{"compound": "B3 Nb1 Zr1", "space_group": "Cmcm", "method": "r2SCAN", "energy above hull [meV/atom]": 25, "cohesive energy [eV/atom]": 7.09, "states at Fermi level [per eV per atom]": 0.15, "unenhanced Sommerfeld coefficient [mJ/(mol K²)]": 1.80, "density [g/cm³]": 6.70}
{"compound": "Al2HfS5", "space_group": "I-4m2", "method": "PET-MAD, harmonic, on a structure that the potential relaxed and DFT didn't", "ratio of the lowest phonon gap's upper edge to its lower (1 if there is no gap) by a learned potential": 1, "zero-point energy by a learned potential [meV per atom]": 46.7, "vibrational entropy at 298 K by a learned potential [J/(mol K)]": 200.8}
{"compound": "Co2 In4 Li1 Ti4", "space_group": "P2/m", "method": "PBEsol+DMFT", "electronic heat capacity coefficient γ [mJ/(mol K²)]": 23.35}
{"compound": "In1 Mg1 Rh2", "space_group": "P4/mmm", "method": "PBEsol+DMFT", "electronic heat capacity coefficient γ [mJ/(mol K²)]": 3.636}
{"compound": "WRh", "space_group": "Pmma", "method": "PBEsol+DMFT", "electronic heat capacity coefficient γ [mJ/(mol K²)]": 3.484}
{"compound": "Ti3WC4", "space_group": "R-3m", "method": "r2SCAN", "energy above hull [meV/atom]": 57, "cohesive energy [eV/atom]": 7.31, "states at Fermi level [per eV per atom]": 0.23, "unenhanced Sommerfeld coefficient [mJ/(mol K²)]": 4.24, "density [g/cm³]": 7.67, "formation energy with spin-orbit coupling [eV/atom]": -0.741}
{"compound": "HfNbNiSi2", "space_group": "C2/m", "method": "r2SCAN", "energy above hull [meV/atom]": 31, "cohesive energy [eV/atom]": 6.17, "states at Fermi level [per eV per atom]": 0.44, "unenhanced Sommerfeld coefficient [mJ/(mol K²)]": 5.15, "density [g/cm³]": 8.67, "formation energy with spin-orbit coupling [eV/atom]": -0.817}
{"compound": "CaNiSi2", "space_group": "Cmcm", "method": "PBEsol+DMFT", "electronic heat capacity coefficient γ [mJ/(mol K²)]": 3.868}
{"compound": "Al6 Co5 Li1", "space_group": "Cmmm", "method": "r2SCAN", "energy above hull [meV/atom]": 35, "cohesive energy [eV/atom]": 4.34, "states at Fermi level [per eV per atom]": 0.34, "unenhanced Sommerfeld coefficient [mJ/(mol K²)]": 9.6, "density [g/cm³]": 5.50}
{"compound": "AuSn4 with Zn on 6 of 16 Sn sites", "method": "r2SCAN", "remark": "it fails the test of stability", "volume change on forming from the elements [%]": 7.42, "heat of formation [eV/atom]": -0.0604, "energy above competing phases [eV/atom]": 0.063}
{"compound": "In1 La2 Sc1", "space_group": "P21/m", "method": "r2SCAN", "energy above hull [meV/atom]": 82, "cohesive energy [eV/atom]": 3.88, "states at Fermi level [per eV per atom]": 0.77, "unenhanced Sommerfeld coefficient [mJ/(mol K²)]": 7.28, "density [g/cm³]": 5.89}
{"compound": "Al2 N6 W3", "space_group": "P63/mcm", "method": "r2SCAN, quasi-harmonic to first order, at constant pressure, with the electrons' part, if any", "heat capacity at constant pressure at 300 K by r2SCAN [J/(mol K)]": 184}
{"compound": "La4P3Te", "space_group": "P63/mmc", "method": "r2SCAN+rVV10", "energy above hull [meV/atom]": 7, "cohesive energy [eV/atom]": 5.63, "states at Fermi level [per eV per atom]": 0.24, "unenhanced Sommerfeld coefficient [mJ/(mol K²)]": 4.56, "density [g/cm³]": 5.52, "formation energy with spin-orbit coupling [eV/atom]": -1.873}
{"compound": "Ag1 Ba1 Cu1 O4 Sr1", "space_group": "Pmmm", "method": "PBEsol+DMFT", "electronic heat capacity coefficient γ [mJ/(mol K²)]": 1.392}
{"compound": "Al1 Ir3 Sc2", "space_group": "P63/mmc", "method": "r2SCAN", "energy above hull [meV/atom]": 84, "cohesive energy [eV/atom]": 6.52, "states at Fermi level [per eV per atom]": 0.39, "unenhanced Sommerfeld coefficient [mJ/(mol K²)]": 5.52, "density [g/cm³]": 11.8, "formation energy with spin-orbit coupling [eV/atom]": -1.015}
{"compound": "CoPt4Ni3", "space_group": "I4/mmm", "system": "at 1.5 GPa", "method": "PBEsol+DMFT", "electronic heat capacity coefficient γ [mJ/(mol K²)]": 70.912}
{"compound": "Ag1 Ti2 Zr3", "space_group": "P4/mmm", "system": "(110) surface plane, 6.5 Å film", "method": "PBEsol+DMFT", "electronic heat capacity coefficient γ [mJ/(mol K²)]": 23.664}
{"compound": "Ni4 Pt1", "space_group": "I4/m", "system": "-3% uniaxial strain along [110]", "method": "PBEsol+DMFT", "electronic heat capacity coefficient γ [mJ/(mol K²)]": 71.80}
{"compound": "Co5 Ga1 Sc6", "space_group": "Immm", "method": "r2SCAN", "energy above hull [meV/atom]": 13, "cohesive energy [eV/atom]": 4.58, "states at Fermi level [per eV per atom]": 0.45, "unenhanced Sommerfeld coefficient [mJ/(mol K²)]": 12.7, "density [g/cm³]": 5.38}
{"compound": "Ga1 La3 O6", "space_group": "Cmc21", "method": "r2SCAN", "vibrational entropy (50 K) [J/(mol K)]": 18, "vibrational entropy (100 K) [J/(mol K)]": 65, "vibrational entropy (200 K) [J/(mol K)]": 161, "vibrational entropy (298 K) [J/(mol K)]": 237, "vibrational entropy (600 K) [J/(mol K)]": 394, "vibrational entropy (1000 K) [J/(mol K)]": 518}
{"compound": "Ga5 Sr2 Zn3", "space_group": "P-4m2", "method": "r2SCAN", "energy above hull [meV/atom]": 25, "cohesive energy [eV/atom]": 2.63, "states at Fermi level [per eV per atom]": 0.35, "unenhanced Sommerfeld coefficient [mJ/(mol K²)]": 8.3, "density [g/cm³]": 5.87}
{"compound": "Ba1 Mg2 P2", "space_group": "P-3m1", "method": "r2SCAN+rVV10", "vibrational entropy (50 K) [J/(mol K)]": 12.0, "vibrational entropy (100 K) [J/(mol K)]": 41.5, "vibrational entropy (200 K) [J/(mol K)]": 100.5, "vibrational entropy (298 K) [J/(mol K)]": 143.5, "vibrational entropy (600 K) [J/(mol K)]": 226.5, "vibrational entropy (1000 K) [J/(mol K)]": 289.0}
{"compound": "TlIO4 (thallium periodate)", "space_group": "I41/a", "method": "r2SCAN", "vibrational entropy (50 K) [J/(mol K)]": 40.2, "vibrational entropy (100 K) [J/(mol K)]": 85.2, "vibrational entropy (200 K) [J/(mol K)]": 149.4, "vibrational entropy (298 K) [J/(mol K)]": 194.4, "vibrational entropy (600 K) [J/(mol K)]": 285.6, "vibrational entropy (1000 K) [J/(mol K)]": 358.2}
{"compound": "Ba1 In2 Pd3", "space_group": "Cmcm", "method": "r2SCAN", "energy above hull [meV/atom]": 59, "cohesive energy [eV/atom]": 3.84, "states at Fermi level [per eV per atom]": 0.32, "unenhanced Sommerfeld coefficient [mJ/(mol K²)]": 4.56, "density [g/cm³]": 8.11}
{"compound": "RuNi2Cu3", "space_group": "Pm", "method": "PBEsol+DMFT", "electronic heat capacity coefficient γ [mJ/(mol K²)]": 21.906}
{"compound": "Ga1 Li1 Ni1 Ru1", "space_group": "F-43m", "method": "PBEsol+DMFT", "electronic heat capacity coefficient γ [mJ/(mol K²)]": 8.920}
{"compound": "PtSn with Zn on 3 of 10 Pt sites and In on 5 of 10 Sn sites", "method": "r2SCAN", "remark": "it fails the test of stability", "volume change on forming from the elements [%]": -2.00, "heat of formation [eV/atom]": -0.4977, "energy above competing phases [eV/atom]": 0.0694}
{"compound": "Ge2 Sr3 Zn4", "space_group": "C2/m", "method": "r2SCAN", "energy above hull [meV/atom]": 29, "cohesive energy [eV/atom]": 2.60, "states at Fermi level [per eV per atom]": 0.43, "unenhanced Sommerfeld coefficient [mJ/(mol K²)]": 9.09, "density [g/cm³]": 5.03}
{"compound": "Fe1 Ir1 Rh1 Sc1", "space_group": "F-43m", "method": "r2SCAN", "energy above hull [meV/atom]": 76, "cohesive energy [eV/atom]": 5.92, "states at Fermi level [per eV per atom]": 0.36, "unenhanced Sommerfeld coefficient [mJ/(mol K²)]": 3.36, "density [g/cm³]": 10.98, "formation energy with spin-orbit coupling [eV/atom]": -0.592}
{"compound": "Al(OH)2I·2H2O", "space_group": "C2/c", "method": "r2SCAN+rVV10", "isochoric heat capacity (50 K) [J/(mol K)]": 35, "isochoric heat capacity (100 K) [J/(mol K)]": 67, "isochoric heat capacity (200 K) [J/(mol K)]": 126, "isochoric heat capacity (298 K) [J/(mol K)]": 164, "isochoric heat capacity (600 K) [J/(mol K)]": 216, "isochoric heat capacity (1000 K) [J/(mol K)]": 242}
{"compound": "As1 Ni1 O6 Sb1", "space_group": "P-31c", "method": "r2SCAN+U", "vibrational entropy (50 K) [J/(mol K)]": 6.3, "vibrational entropy (100 K) [J/(mol K)]": 27.9, "vibrational entropy (200 K) [J/(mol K)]": 85.5, "vibrational entropy (298 K) [J/(mol K)]": 140.4, "vibrational entropy (600 K) [J/(mol K)]": 268.2, "vibrational entropy (1000 K) [J/(mol K)]": 376.2}
{"compound": "Al3 Mg1 Ni4", "space_group": "R-3m", "method": "r2SCAN", "energy above hull [meV/atom]": 12, "cohesive energy [eV/atom]": 4.43, "states at Fermi level [per eV per atom]": 0.45, "unenhanced Sommerfeld coefficient [mJ/(mol K²)]": 8.40, "density [g/cm³]": 5.81}